Cu5Zn2Ge (space group I4/mmm)
functional: r²SCAN
ρλ figure of merit along the worst transport axis: 9.29 ×10⁻¹⁶ Ω m²

AlCrO2Cl2 (space group Pmm2)
functional: r2SCAN+U+rVV10
Vzz(Al): 1.01 ×10²¹ V/m²
EFG asymmetry (Al): 0.60
absolute value of eQV_zz/h at the aluminum nucleus: 3.58 MHz
highest-frequency Al NQR line: 1.01 MHz
Vzz(Cr): -3.89 ×10²¹ V/m²
EFG asymmetry (Cr): 0.20

UFe6Ga6 (space group Immm)
functional: r²SCAN
magnitude of the spin contribution to the uranium magnetic moment in the presence of SOC: 2.09 μB
net spin magnetisation including spin-orbit coupling: 11.94 μB per formula unit

SrPtF6 (space group Fm-3m), +4.5% biaxial (001) strain at constant perpendicular cell length
functional: PBEsol
remark: doubtful
effective mass of electrons: 1.71 m₀

VSiC2 (space group R3m)
functional: PET-MAD-S 1.6 (machine-learned potential)
remark: without LO-TO splitting
highest Γ-point phonon frequency: 771 cm⁻¹

Sc2CrGaC (space group P4/mmm)
functional: r²SCAN
Vzz(C): -0.58 ×10²¹ V/m²
EFG asymmetry (C): 0.00

RaGa2Br6 (space group R3)
functional: r2SCAN+rVV10
formation energy from the elements: -1.36 eV/atom

HfCuAl (space group Imma)
functional: r²SCAN
Hf 5d PDOS per atom integrated over occupied states: 3.2
occupied Hf 5d band center relative to the Fermi level: -1.92 eV
Cu 3d PDOS per atom integrated over occupied states: 9.7
occupied Cu 3d band center relative to the Fermi level: -3.52 eV
Al 3p PDOS per atom integrated over occupied states: 2.6
occupied Al 3p band center relative to the Fermi level: -3.39 eV

SrNi2Ge2 (space group I4/mmm), (001) surface, ending in Ge over 2 Ni and, on the other side, ending in Sr over Ge
functional: r²SCAN
average surface formation energy: 1.08 J m⁻²
mean tensile surface stress averaged over in-plane directions: 0.6 N/m

La2PtTe (space group P63/mmc)
functional: r2SCAN+rVV10
Vzz(La): -8.26 ×10²¹ V/m²
EFG asymmetry (La): 0.00
absolute value of eQV_zz/h at the lanthanum nucleus: 41.1 MHz
highest-frequency La NQR line: 8.82 MHz
Vzz(Te): 5.11 ×10²¹ V/m²
EFG asymmetry (Te): 0.00

K2Ag2MgCl6 (space group R-3m)
functional: HSE06
calculated VBM–CBM gap: 4.11 eV

Mg3NiGa3Ge2 (space group P-62m)
functional: r²SCAN
Vzz(Ge): -4.61 ×10²¹ V/m²
EFG asymmetry (Ge): 0.00
absolute value of eQV_zz/h at the germanium nucleus: 21.8 MHz
highest-frequency Ge NQR line: 3.64 MHz

AuS (gold monosulfide) (space group C2/m)
functional: LDA (VWN)
remark: doubtful: it includes the strain energy of another functional's geometry
ΔE (vs. P21/c phase): -10.73 meV per atom

Y2PtAl (space group Amm2)
functional: r²SCAN
remark: with spin-orbit coupling
formation energy with respect to competing phases: 71 meV per atom

Al3SbAs2 (space group I-4m2)
functional: PET-OMat-S (machine-learned potential)
lowest ω_opt(Γ) (< 0 if imaginary): 69.95 cm⁻¹

BaFe2(SeO3)4 (space group P2/c)
functional: r2SCAN+U shifted to the HSE06 gap
refractive index (589 nm, 7° from c): 1.92
refractive index nearly perpendicular to (100) at a wavelength of 589 nm: 2.00
index of refraction for b-polarized light (589 nm): 2.06